HSE06 predicts that Zn2Si (Fm-3m) has a cell volume V of 206.2 Å³ and a number of atoms in the cell of 12.